1. InAlSb2 in Cm: DFT (PBEsol) conventional cell volume (24 atoms) 607.4 Å³
2. Au2Pd3In in P-6m2: SevenNet-l3i5 (machine-learned potential) conventional cell volume 105.9 Å³, number of atoms in the cell 6
3. GeBi3SbTe7 in P3m1: rev-vdW-DF2 conventional cell volume (12 atoms) 394.0 Å³, volume per atom 32.83 Å³
4. Na6CTe in P-6m2: DFT (PBEsol) conventional cell volume 199.4 Å³, number of formula units Z 1
5. Ba2CdTeO6 in R-3: r2SCAN+D3(BJ)-ATM conventional cell volume (hexagonal axes, 30 atoms) 436.7 Å³, volume per atom 14.56 Å³
6. RbVCl3 in P63/mmc: HSE03 (remark: not the ground state; doubtful: it relaxed to a cell whose proportions differ from the given one's by over 8%) conventional cell volume 275.0 Å³, number of formula units Z 2, volume per atom 27.50 Å³
7. hexagonal CsMgCl3: PET-OMat-S+D3(BJ) (machine-learned potential) conventional cell volume (Z = 2) 281.2 Å³
8. GaAlN2 in R3m: SevenNet-0 (machine-learned potential) conventional cell volume (hexagonal axes, 12 atoms) 134.2 Å³
9. Tl3Pr2DyTe6 in C2/m: r2SCAN+rVV10 conventional cell volume (Z = 2) 853.0 Å³
10. chalcopyrite ZnSiAs2 in I-42d: r2SCANh conventional cell volume (Z = 4) 342.2 Å³
11. NaCa3RuO6 in R-3c: r2SCAN meta-GGA conventional cell volume (hexagonal axes) 817.7 Å³, number of atoms in the cell 66
12. paraelectric SbSI in Pnma: rev-vdW-DF2 conventional cell volume 355.9 Å³, number of atoms in the cell 12, volume per atom 29.66 Å³
13. Nb2Ru3In in P4/mmm: DFT (PBEsol) conventional cell volume 94.43 Å³, number of atoms in the cell 6
14. PdNiSn2 in Pmn21: vdW-DF conventional cell volume (8 atoms) 160.1 Å³
15. CoNiSi4 in P4/nmm: MACE-MPA-0 (machine-learned potential) conventional cell volume (Z = 2) 158.2 Å³
16. NaCl-type SrS: r2SCAN meta-GGA conventional cell volume (Z = 4) 220.7 Å³
17. PbSnP2 in R3m: r2SCAN+D3(BJ) conventional cell volume (hexagonal axes) 370.3 Å³, number of atoms in the cell 12, volume per atom 30.85 Å³
18. LiAl2In3S4Se4 in P-4: DFT (PBEsol) conventional cell volume (Z = 1) 341.5 Å³
19. AlBP2 in P-6m2: rev-vdW-DF2 conventional cell volume 84.16 Å³, number of formula units Z 1
20. HfTi2C2N in P3m1: vdW-DF3-opt2 conventional cell volume (Z = 1) 63.85 Å³
21. InAlGa2As3Sb in Cm: SevenNet-l3i5+D3(BJ) (machine-learned potential) conventional cell volume 414.4 Å³, number of formula units Z 2, volume per atom 25.90 Å³
22. Sc2Te in P4/nmm: MACE-MPA-0 (machine-learned potential) conventional cell volume 156.9 Å³, number of atoms in the cell 6
23. Hf2N2IBr in P21/m: r2SCAN meta-GGA conventional cell volume 285.0 Å³, number of formula units Z 2, volume per atom 23.75 Å³
24. Cu2InAlSe3S in P1: HISS conventional cell volume 177.9 Å³, number of atoms in the cell 8
25. EuCuIn4 in Cmcm: r2SCAN meta-GGA conventional cell volume 563.3 Å³, number of atoms in the cell 24, volume per atom 23.47 Å³
26. S in C2/m: r2SCAN+D3(BJ) conventional cell volume 84.95 Å³, number of atoms in the cell 4
27. CuFe(BO3)2 in R-3: r2SCAN+U conventional cell volume (hexagonal axes, Z = 3) 262.5 Å³
28. Pb5SnTe6 in C2/m: SCAN+rVV10 conventional cell volume 803.6 Å³, number of formula units Z 2
29. Zr2TaC3 in I4/mmm: PET-OMAD-S (machine-learned potential) conventional cell volume (Z = 2) 144.3 Å³
30. MgLu2TiO6 in P4/mmm: MACE-MPA-0 (machine-learned potential) conventional cell volume (10 atoms) 112.5 Å³
31. ScNbO4 in P-4m2: DFT (PBEsol) conventional cell volume (6 atoms) 62.44 Å³
32. Au8SnSi in P-42m: r2SCAN+D3(BJ) conventional cell volume (10 atoms) 192.7 Å³, volume per atom 19.27 Å³